Calculated properties

PBEsol predicts that In7P2As2Sb3 (R3m, rhombohedral) has a min. optical phonon freq. at Γ (imag. as negative) of 21.58 cm-1.
r2SCAN predicts that intermetallic FeCoRh6 (P4/mmm, tetragonal) has an average partial charge on iron by Bader partitioning of 0.79 e, an average partial charge on cobalt by Bader partitioning of 0.52 e and an average partial charge on rhodium by Bader partitioning of -0.22 e.
r²SCAN+rVV10 with HSE06 band edges gives L10 NbIr(101) on orthorhombic AlGaN2(100) [wurtzite (11-20)] (remark: this method failed a lab check: a barrier's change between two metals on one substrate) a barrier height ΦBn of 1.89 eV and a barrier height ΦBp of 2.50 eV.
r²SCAN+rVV10 gives YBiTe3 (yttrium bismuth telluride) (P21/m, monoclinic) (at a temperature of 300 K) a κL,a of 1.0 W m-1 K-1, a phonon thermal conductivity along b of 2.0 W m-1 K-1 and a lattice thermal conductivity κl in the c direction of 1.1 W m-1 K-1.
r2SCAN predicts that intermetallic ScZrAl2 (P4/mmm, tetragonal) has an average QTAIM atomic volume of Sc of 12.9 Å³, an average QTAIM atomic volume of Zr of 17.6 Å³ and an average QTAIM atomic volume of Al of 23.4 Å³.
r2SCAN gives intermetallic CaLa2YRh (P4/mmm, tetragonal) an interband ε2 at 0.5 eV of 62, an interband ε2 at 0.75 eV of 43, an interband ε2 at 1 eV of 27, an interband ε2 at 1.25 eV of 22, an interband ε2 at 1.5 eV of 17 and an interband ε2 at 2 eV of 15.
r²SCAN+U predicts that Mg2NiO3 (magnesium nickel oxide) (P-3m1, trigonal) has an effective DOS Nv (T = 300 K) of 1.2e+20 per cm³, a splitting between the top valence band and the next same-spin band of 0.00 eV and a depth of the opposite-spin valence-band top below the VBM of 0.46 eV.
r²SCAN + SOC predicts that MgRh2SnO6 (R3) has a r2SCAN+SOC band gap of 1.53 eV.
r²SCAN+rVV10 predicts that BaAu2SiSeS3 (P1) has a mh* at 12° from [1−1−1] of 0.29 m0, a mh* at 13° from [01−1] of 0.44 m0 and a mh* (7° from a) of 1.6 m0.
r2SCAN gives Ta3Co3N (tantalum cobalt nitride) (Fd-3m, cubic) a mean atomic volume of 12.7 Å^3/atom.
r2SCAN gives intermetallic Fe2IrPt8 (C2/m, monoclinic) a ρλ along the worst axis of 18.8 ×10⁻¹⁶ Ω m² and a charge-current spin polarization Pj of 11 %.
r2SCAN gives BaW2TeO9 (P21, monoclinic) a max. longitudinal piezo coefficient e of 0.88 C m⁻², an effective d33 along the optimum direction of 10.0 pC/N, a largest piezoelectric shear constant d of 18.8 pC/N, a magnitude of the hydrostatic piezoelectric coefficient dh of 5.9 pC/N, a largest longitudinal piezoelectric voltage constant of 48.7 mV m/N and a max. thickness-mode k² of 3.3 %.
HSE06 gives chalcopyrite CuBSe2 (I-42d, tetragonal) (under an applied pressure of 12 GPa) an average electron effective mass of 0.37 m0.
r2SCAN gives BiNiSe (bismuth nickel selenide) (Pmn21, orthorhombic) a closest Ni–Se contact distance of 2.44 angstrom and a closest Bi–Ni contact distance of 2.65 angstrom.
r2SCAN predicts that Rb2Nd(NO3)5·4H2O (Cc, monoclinic) has a mh* at 3° from [101] of 33 m0.
HSE06 + SOC gives conduction electrons in BaCuP (barium copper phosphide) (P63/mmc, hexagonal) a highest power factor normalised by the relaxation time at 300 K with a Seebeck coefficient of magnitude no less than 100 microvolts per K of 6.7 ×10¹⁰ W/(m K² s), a highest power factor normalised by the relaxation time at 600 K with a Seebeck coefficient of magnitude no less than 100 microvolts per K of 18 ×10¹⁰ W/(m K² s) and a highest power factor normalised by the relaxation time at 900 K with a Seebeck coefficient of magnitude no less than 100 microvolts per K of 33 ×10¹⁰ W/(m K² s).
r2SCAN predicts that YZr4Ru5 (P4/mmm) has a DOS(EF) of 0.26 per eV per atom.
r2SCAN predicts that a (010) film of TiV6Mo5 (about 13 Å thick ({110} on the underlying cubic axes), with Mn for the outermost V) (remark: doubtful) has a magnetic moment per atom of 0.34 μB per atom.
r²SCAN+rVV10 predicts that wurtzite-derived Mg2PN3(100) deposited on tetragonal nickel fluoride (101) has a work per unit area to separate the interface into two free surfaces of 2.21 J m⁻², a closest atomic contact across the interface of 1.90 angstrom and an interfacial dipole shift of -2.76 eV.
r2SCAN predicts that CuAlO2 (P41212) has a theoretical bandgap of 1.73 eV.
r2SCAN gives SrCaLaSbO6 (Pc, monoclinic) an optical permittivity ε_opt of 3.81, a lattice contribution to the permittivity ε_latt of 13.1, a n of 1.95, a double refraction of 0.026, an optical reflectivity at photon energies below Eg of 0.104 and an electronic polarisability of 16.3 Å³ per formula unit.
r2SCAN predicts that intermetallic Y4Zn3Sn (R-3m, rhombohedral) has an unscreened Drude plasma frequency ħω_p of 2.95 eV, a smallest principal Drude plasma energy ħω_p of 2.47 eV, a lowest plasmon energy of 12.97 eV, a solar absorptance of an opaque sample of 46 %, a luminous transmittance of a 10 nm thick film of 23 % and a width of the hyperbolic region of 0.00 eV.
HSE06 + SOC predicts that holes in the valence band of chalcopyrite MgSiAs2 has a highest power factor normalised by the relaxation time at 300 K with a Seebeck coefficient of magnitude no less than 100 microvolts per K of 7.4 ×10¹⁰ W/(m K² s).
r2SCAN predicts that delta′-SrSiO3 (P21/c) (at 300 K) has a κL,a of 2.3 W m-1 K-1, a phonon thermal conductivity along b of 2.3 W m-1 K-1 and a lattice thermal conductivity κl in the c direction of 2.3 W m-1 K-1.